Computed values

compound, space group, method, remark, result
ScTi2Se4, C2/m, r²SCAN, -, second-order elastic constant C46 5.0 GPa
TaZrTe4, C2/m, r2SCAN+rVV10, -, second-order elastic constant C11 40.5 GPa; second-order elastic constant C12 17.7 GPa; second-order elastic constant C13 15.6 GPa; second-order elastic constant C22 92.9 GPa; second-order elastic constant C23 12.2 GPa; second-order elastic constant C33 82.3 GPa
LiGaW2O8, P2/c, r²SCAN, -, second-order elastic constant C11 164 GPa; second-order elastic constant C12 61.5 GPa; second-order elastic constant C13 62.1 GPa; second-order elastic constant C22 196 GPa; second-order elastic constant C23 80.3 GPa; second-order elastic constant C33 262 GPa
BaSrZnP2, Cmc21, r2SCAN+rVV10 and r2SCAN, -, second-order elastic constant C11 107 GPa; second-order elastic constant C12 34.3 GPa; second-order elastic constant C13 29.9 GPa; second-order elastic constant C22 85.0 GPa; second-order elastic constant C23 39.1 GPa; second-order elastic constant C33 57.2 GPa
V3MoGa2C2, P3m1, r²SCAN, -, second-order elastic constant C11 343 GPa; second-order elastic constant C12 84.4 GPa; second-order elastic constant C13 143 GPa; second-order elastic constant C33 318 GPa; second-order elastic constant C44 153 GPa; second-order elastic constant C14 0.4 GPa
Rh4GeAs3, Pm, r²SCAN, -, second-order elastic constant C44 86.9 GPa; second-order elastic constant C55 90.2 GPa; second-order elastic constant C66 81.6 GPa; second-order elastic constant C15 -0.8 GPa; second-order elastic constant C25 -0.5 GPa; second-order elastic constant C35 3.7 GPa
Pt2RhSr6, P-31m, r²SCAN, -, second-order elastic constant C11 48.1 GPa; second-order elastic constant C12 21.9 GPa; second-order elastic constant C13 23.4 GPa; second-order elastic constant C33 48.3 GPa; second-order elastic constant C44 16.9 GPa; second-order elastic constant C15 -3.6 GPa
ZnCu2Ni, P4/mmm, r²SCAN, -, second-order elastic constant C11 214 GPa; second-order elastic constant C12 150 GPa; second-order elastic constant C13 138 GPa; second-order elastic constant C33 225 GPa; second-order elastic constant C44 105 GPa; second-order elastic constant C66 109 GPa
HfOSe, P2_13, r²SCAN, -, second-order elastic constant C11 215 GPa; second-order elastic constant C12 104 GPa; second-order elastic constant C44 65.3 GPa
GaBa2Si, Amm2, r²SCAN, -, second-order elastic constant C11 66.6 GPa; second-order elastic constant C12 14.0 GPa; second-order elastic constant C13 14.1 GPa; second-order elastic constant C22 62.2 GPa; second-order elastic constant C23 21.6 GPa; second-order elastic constant C33 36.1 GPa
Y3Ag4SnS8, R-3m, r²SCAN, -, second-order elastic constant C11 128 GPa; second-order elastic constant C12 57.5 GPa; second-order elastic constant C13 50.1 GPa; second-order elastic constant C33 83.1 GPa; second-order elastic constant C44 10.8 GPa; second-order elastic constant C14 2.2 GPa
Y3IrGa3, C2/m, r²SCAN, -, second-order elastic constant C44 65.1 GPa; second-order elastic constant C55 50.3 GPa; second-order elastic constant C66 49.1 GPa; second-order elastic constant C15 -4.2 GPa; second-order elastic constant C25 6.5 GPa; second-order elastic constant C35 -1.8 GPa
C14H28CuN2O12S2, P-1, r2SCAN+rVV10, -, second-order elastic constant C24 -2.3 GPa; second-order elastic constant C25 -1.0 GPa; second-order elastic constant C26 2.4 GPa; second-order elastic constant C34 -8.1 GPa; second-order elastic constant C35 1.8 GPa; second-order elastic constant C36 0.2 GPa
MgZr2Ta, Cmmm, r²SCAN, elastically unstable, second-order elastic constant C44 -16.8 GPa; second-order elastic constant C55 56.1 GPa; second-order elastic constant C66 56.1 GPa
LaY3Au2, Pmc21, r²SCAN, -, second-order elastic constant C44 10.5 GPa; second-order elastic constant C55 28.0 GPa; second-order elastic constant C66 32.0 GPa
MoTi2Ge2, P4/mbm, r²SCAN, -, second-order elastic constant C11 267 GPa; second-order elastic constant C12 189 GPa; second-order elastic constant C13 96.7 GPa; second-order elastic constant C33 245 GPa; second-order elastic constant C44 117 GPa; second-order elastic constant C66 108 GPa